Compound; Space group; Method; Elastic stiffness constant C46 [GPa]
AgAuO2; P21/c; r2SCAN meta-GGA; -9.7